First-principles data

HSE06 + spin-orbit coupling run on rhombohedral Sr₃(BO₃)₂ (R-3c), conduction-band electrons finished: Seebeck coefficient at 600 K (doping 1e+18 per cm³) = -488 μV/K, Seebeck coefficient at 600 K (doping 1e+19 per cm³) = -292 μV/K, Seebeck coefficient at 600 K (doping 1e+20 per cm³) = -120 μV/K
r2SCAN + spin-orbit coupling run on orthorhombic ordered Mg₀.₇₅Cd₀.₂₅O (Pmmm), hole carriers finished: Seebeck coefficient at 600 K (doping 1e+18 per cm³) = 681 μV/K, Seebeck coefficient at 600 K (doping 1e+19 per cm³) = 483 μV/K, Seebeck coefficient at 600 K (doping 1e+20 per cm³) = 286 μV/K, Seebeck coefficient at 600 K (doping 1e+21 per cm³) = 111 μV/K
HSE06 + spin-orbit coupling run on β-V₂O₅, conduction-band electrons finished: Seebeck coefficient at 600 K (doping 1e+18 per cm³) = -669 μV/K, Seebeck coefficient at 600 K (doping 1e+19 per cm³) = -471 μV/K, Seebeck coefficient at 600 K (doping 1e+20 per cm³) = -276 μV/K, Seebeck coefficient at 600 K (doping 1e+21 per cm³) = -108 μV/K
HSE06 + spin-orbit coupling run on monoclinic CsLiSO₃·2H₂O (Cm), conduction-band electrons finished: Seebeck coefficient at 600 K (doping 1e+18 per cm³) = -659 μV/K, Seebeck coefficient at 600 K (doping 1e+19 per cm³) = -461 μV/K, Seebeck coefficient at 600 K (doping 1e+20 per cm³) = -266 μV/K, Seebeck coefficient at 600 K (doping 1e+21 per cm³) = -101 μV/K
HSE06 + spin-orbit coupling run on BeZnSi2P4 (I-4), electrons finished: Seebeck coefficient at 600 K (doping 1e+18 per cm³) = -591 μV/K, Seebeck coefficient at 600 K (doping 1e+19 per cm³) = -394 μV/K, Seebeck coefficient at 600 K (doping 1e+20 per cm³) = -205 μV/K, Seebeck coefficient at 600 K (doping 1e+21 per cm³) = -69 μV/K
HSE06 + spin-orbit coupling run on alpha-Ga4GeO8 (C2/m), holes (remark: The holes are so heavy that they may hop rather than move in bands, which the calculation assumes) finished: Seebeck coefficient at 600 K (doping 1e+18 per cm³) = 774 μV/K, Seebeck coefficient at 600 K (doping 1e+19 per cm³) = 576 μV/K, Seebeck coefficient at 600 K (doping 1e+20 per cm³) = 378 μV/K, Seebeck coefficient at 600 K (doping 1e+21 per cm³) = 181 μV/K
r2SCAN + spin-orbit coupling run on rhombohedral RbBe₂(BO₃)F₂ (R32), conduction-band electrons finished: Seebeck coefficient at 600 K (doping 1e+18 per cm³) = -507 μV/K, Seebeck coefficient at 600 K (doping 1e+19 per cm³) = -311 μV/K, Seebeck coefficient at 600 K (doping 1e+20 per cm³) = -134 μV/K
r2SCAN + spin-orbit coupling run on orthorhombic Ag₂Te (P2₁2₁2₁), conduction-band electrons (remark: The undoped crystal's own electrons and holes change the coefficient by 10 μV/K or more up to 10¹⁹ per cm³ at 300 K, up to 10¹⁹ at 600 K and up to 10²⁰ at 900 K, and the second set's often at heavier doping and lower temperature too. Those values, of which some even have their sign reversed, hang on the overlap, and on giving electrons and holes the same relaxation time. r2SCAN can close a real gap. HSE06 gives these bands no gap) finished: Seebeck coefficient at 600 K (doping 1e+18 per cm³) = -7 μV/K, Seebeck coefficient at 600 K (doping 1e+19 per cm³) = -17 μV/K, Seebeck coefficient at 600 K (doping 1e+20 per cm³) = -52 μV/K
r2SCAN + spin-orbit coupling run on trigonal Ca₃SeS₂ (P-3m1), conduction-band electrons finished: Seebeck coefficient at 600 K (doping 1e+18 per cm³) = -591 μV/K, Seebeck coefficient at 600 K (doping 1e+19 per cm³) = -394 μV/K, Seebeck coefficient at 600 K (doping 1e+20 per cm³) = -204 μV/K, Seebeck coefficient at 600 K (doping 1e+21 per cm³) = -65 μV/K
r2SCAN + spin-orbit coupling run on monoclinic SO₃ (P2₁/c), conduction-band electrons finished: Seebeck coefficient at 600 K (doping 1e+18 per cm³) = -557 μV/K, Seebeck coefficient at 600 K (doping 1e+19 per cm³) = -360 μV/K, Seebeck coefficient at 600 K (doping 1e+20 per cm³) = -175 μV/K, Seebeck coefficient at 600 K (doping 1e+21 per cm³) = -45 μV/K
HSE06 + spin-orbit coupling run on triclinic Sr₂La₂MgTi₃O₁₂ (P1), conduction-band electrons finished: Seebeck coefficient at 600 K (doping 1e+18 per cm³) = -618 μV/K, Seebeck coefficient at 600 K (doping 1e+19 per cm³) = -419 μV/K, Seebeck coefficient at 600 K (doping 1e+20 per cm³) = -221 μV/K, Seebeck coefficient at 600 K (doping 1e+21 per cm³) = -49 μV/K
HSE06 + spin-orbit coupling run on monoclinic C₈H₆Br₂HgN₄ (P2₁/c), hole carriers finished: Seebeck coefficient at 600 K (doping 1e+18 per cm³) = 660 μV/K, Seebeck coefficient at 600 K (doping 1e+19 per cm³) = 462 μV/K, Seebeck coefficient at 600 K (doping 1e+20 per cm³) = 268 μV/K, Seebeck coefficient at 600 K (doping 1e+21 per cm³) = 101 μV/K
r2SCAN + spin-orbit coupling run on orthorhombic Ba2SiO4 (Pnma), electrons finished: Seebeck coefficient at 600 K (doping 1e+18 per cm³) = -553 μV/K, Seebeck coefficient at 600 K (doping 1e+19 per cm³) = -357 μV/K, Seebeck coefficient at 600 K (doping 1e+20 per cm³) = -179 μV/K, Seebeck coefficient at 600 K (doping 1e+21 per cm³) = -100 μV/K
HSE06 + spin-orbit coupling run on Sr6YAl(BO3)6 (R-3), holes (remark: The holes are so heavy that they may hop rather than move in bands, which the calculation assumes) finished: Seebeck coefficient at 600 K (doping 1e+18 per cm³) = 842 μV/K, Seebeck coefficient at 600 K (doping 1e+19 per cm³) = 644 μV/K, Seebeck coefficient at 600 K (doping 1e+20 per cm³) = 445 μV/K, Seebeck coefficient at 600 K (doping 1e+21 per cm³) = 247 μV/K
HSE06 + spin-orbit coupling run on monoclinic BaAgAuSiTe₄ (C2), hole carriers finished: Seebeck coefficient at 600 K (doping 1e+18 per cm³) = 370 μV/K, Seebeck coefficient at 600 K (doping 1e+19 per cm³) = 283 μV/K, Seebeck coefficient at 600 K (doping 1e+20 per cm³) = 108 μV/K
r2SCAN + spin-orbit coupling run on orthorhombic SrAg₂SnSe₄ (I222), hole carriers (remark: The undoped crystal's own electrons and holes change the coefficient by 10 μV/K or more up to 10¹⁸ per cm³ at 300 K, up to 10¹⁹ at 600 K and up to 10¹⁹ at 900 K, and the second set's often at heavier doping and lower temperature too. Those values hang on the gap, and on giving electrons and holes the same relaxation time. r2SCAN usually makes a gap too narrow. HSE06 gives these bands a gap of 0.62 eV) finished: Seebeck coefficient at 600 K (doping 1e+18 per cm³) = 52 μV/K, Seebeck coefficient at 600 K (doping 1e+19 per cm³) = 235 μV/K, Seebeck coefficient at 600 K (doping 1e+20 per cm³) = 106 μV/K
r2SCAN + spin-orbit coupling run on monoclinic Ba₃SrMg₂Si₄O₁₄ (Cm), conduction-band electrons finished: Seebeck coefficient at 600 K (doping 1e+18 per cm³) = -488 μV/K, Seebeck coefficient at 600 K (doping 1e+19 per cm³) = -292 μV/K, Seebeck coefficient at 600 K (doping 1e+20 per cm³) = -120 μV/K
r2SCAN + spin-orbit coupling run on tetragonal Li₄SrN₂ (I4₁/amd), conduction-band electrons finished: Seebeck coefficient at 600 K (doping 1e+18 per cm³) = -433 μV/K, Seebeck coefficient at 600 K (doping 1e+19 per cm³) = -241 μV/K, Seebeck coefficient at 600 K (doping 1e+20 per cm³) = -91 μV/K
r2SCAN + spin-orbit coupling run on 1T-ZrSe₂ (P-3m1), conduction-band electrons (remark: The undoped crystal's own electrons and holes change the coefficient by 10 μV/K or more up to 10¹⁹ per cm³ at 600 K and up to 10¹⁹ at 900 K, and the second set's often at heavier doping and lower temperature too. Those values hang on the gap, and on giving electrons and holes the same relaxation time. r2SCAN usually makes a gap too narrow. HSE06 gives these bands a gap of 0.80 eV) finished: Seebeck coefficient at 600 K (doping 1e+18 per cm³) = -268 μV/K, Seebeck coefficient at 600 K (doping 1e+19 per cm³) = -461 μV/K, Seebeck coefficient at 600 K (doping 1e+20 per cm³) = -282 μV/K, Seebeck coefficient at 600 K (doping 1e+21 per cm³) = -123 μV/K
r2SCAN + spin-orbit coupling run on orthorhombic ordered Sr₀.₂₅Ca₀.₇₅S (Cmmm), conduction-band electrons finished: Seebeck coefficient at 600 K (doping 1e+18 per cm³) = -593 μV/K, Seebeck coefficient at 600 K (doping 1e+19 per cm³) = -396 μV/K, Seebeck coefficient at 600 K (doping 1e+20 per cm³) = -206 μV/K, Seebeck coefficient at 600 K (doping 1e+21 per cm³) = -65 μV/K
r2SCAN + spin-orbit coupling run on wolframite-type GaTaO₄ (P2/c), hole carriers finished: Seebeck coefficient at 600 K (doping 1e+18 per cm³) = 848 μV/K, Seebeck coefficient at 600 K (doping 1e+19 per cm³) = 649 μV/K, Seebeck coefficient at 600 K (doping 1e+20 per cm³) = 451 μV/K, Seebeck coefficient at 600 K (doping 1e+21 per cm³) = 256 μV/K
r2SCAN + spin-orbit coupling run on trigonal ordered Mg₀.₁₂₅Cd₀.₈₇₅O (P3m1), hole carriers (remark: The undoped crystal's own electrons and holes change the coefficient by 10 μV/K or more up to 10¹⁹ per cm³ at 600 K and up to 10²⁰ at 900 K, and the second set's often at heavier doping and lower temperature too. Those values, of which some even have their sign reversed, hang on the gap, and on giving electrons and holes the same relaxation time. r2SCAN usually makes a gap too narrow. HSE06 gives these bands a gap of 1.45 eV) finished: Seebeck coefficient at 600 K (doping 1e+18 per cm³) = 25 μV/K, Seebeck coefficient at 600 K (doping 1e+19 per cm³) = 523 μV/K, Seebeck coefficient at 600 K (doping 1e+20 per cm³) = 346 μV/K, Seebeck coefficient at 600 K (doping 1e+21 per cm³) = 162 μV/K
r2SCAN + spin-orbit coupling run on orthorhombic Cd₂ZnSe₂S (Cmc2₁), hole carriers finished: Seebeck coefficient at 600 K (doping 1e+18 per cm³) = 612 μV/K, Seebeck coefficient at 600 K (doping 1e+19 per cm³) = 415 μV/K, Seebeck coefficient at 600 K (doping 1e+20 per cm³) = 231 μV/K, Seebeck coefficient at 600 K (doping 1e+21 per cm³) = 95 μV/K
r2SCAN + spin-orbit coupling run on monoclinic NiP₂ (C2/c), hole carriers (remark: The undoped crystal's own electrons and holes change the coefficient by 10 μV/K or more up to 10¹⁹ per cm³ at 600 K and up to 10²⁰ at 900 K, and the second set's often at heavier doping and lower temperature too. Those values, of which some even have their sign reversed, hang on the gap, and on giving electrons and holes the same relaxation time. r2SCAN usually makes a gap too narrow) finished: Seebeck coefficient at 600 K (doping 1e+18 per cm³) = -81 μV/K, Seebeck coefficient at 600 K (doping 1e+19 per cm³) = 475 μV/K, Seebeck coefficient at 600 K (doping 1e+20 per cm³) = 354 μV/K, Seebeck coefficient at 600 K (doping 1e+21 per cm³) = 165 μV/K